With AM05, we obtain for NaLuS2 (sodium lutetium sulfide) (R-3m) a unit-cell volume (hexagonal axes, 12 atoms) of 257.8 Å³.
Calculations on La4Se2Br3 (P-3m1) with r²SCAN+rVV10 yield a unit-cell volume of 272.8 Å³ and a number of atoms in the cell of 9.
With r2SCAN, we obtain for SrMg2H6 (strontium magnesium hydride) (P4/mmm) a unit-cell volume of 114.2 Å³, a number of atoms in the cell of 9 and a volume per atom of 12.69 Å³.
Calculations on intermetallic MgTi2Mo (P4/mmm) with PBEsol yield a unit-cell volume of 69.08 Å³, a number of atoms in the cell of 4 and a volume per atom of 17.27 Å³.
Calculations on intermetallic MgYPdRh (F-43m) with SevenNet-l3i5 (machine-learned potential) yield a unit-cell volume (16 atoms) of 298.2 Å³.
With LDA, we obtain for intermetallic CaScCu2Ga2 (P-3m1) a unit-cell volume of 104.1 Å³ and a number of atoms in the cell of 6.
Calculations on Cd2VO3(PO4) (P2_1) with r2SCAN yield a unit-cell volume (22 atoms) of 288.9 Å³.
Calculations on Au3AgIn3Sn (Pmm2) with PET-MAD-S 1.6 (machine-learned potential) yield a unit-cell volume (Z = 1) of 170.5 Å³.